- Bi$_{2}$BaS$_{4}$ (space group R-3m): rVV10 mean electron effective mass 0.29 m_e
- gallium(II) sulfide (space group P-6m2), P atom occupying a S lattice site, 2i site at (2/3, 1/3, 0.15): r²SCAN+rVV10 with HSE06 band edges zero phonon line (electron capture at charge 0) 1.87 eV, relaxation energy (electron capture at charge 0) 0.35 eV, mean phonon energy (electron capture at charge 0) 25 meV, lower bound on the Huang Rhys factor (electron capture at charge 0) 13.8, classical barrier to nonradiative capture (electron capture at charge 0) 1.63 eV, emission peak if radiative (electron capture at charge 0) 1.52 eV
- CsHgBrI2 (space group P21/m): HSE06 volume 51.2 Å³/atom
- Lu$_{2}$Cs$_{2}$Sb$_{2}$S (space group I4/mmm): r²SCAN+rVV10 states at the Fermi level per eV per atom of its element (Lu 5d) 0.075, states at the Fermi level per eV per atom of its element (Lu 4f) 0.003, states at the Fermi level per eV per atom of its element (Sb 5s) 0.005, states at the Fermi level per eV per atom of its element (Sb 5p) 0.60, states at the Fermi level per eV per atom of its element (S 3p) 0.049
- KNaEuTaO5 (space group P4/nmm): r²SCAN and HSE06 strongest infrared line 331 cm-1, strongest infrared line's intensity 1902 km/mol, total infrared intensity 5436 km/mol, highest polar longitudinal frequency 849 cm-1
- MnW$_{4}$V$_{5}$ (space group P4/mmm): r2SCAN density 12.2 g/cm³
- CoFeV5N7 (space group P3m1): r2SCAN formation energy -0.94 eV/atom
- AuHf$_{2}$Sb$_{3}$ (space group P-4m2): r2SCAN interband ε2 (0.5 eV) 36, interband ε2 (0.75 eV) 36, interband ε2 (1 eV) 27, interband ε2 (1.25 eV) 19, interband ε2 (1.5 eV) 17, interband ε2 (2 eV) 17